Calculated properties

triclinic Cu3Mo2O9 (space group P-1, #2) | PBEsol+DMFT | largest lasting moment of a d shell in the paramagnet: 0.858 μB | largest instantaneous moment of a d shell: 0.945 μB
SrMgCu2Hg2 (space group P-3m1) | HSE12s | volume: 22.5 Å³ per atom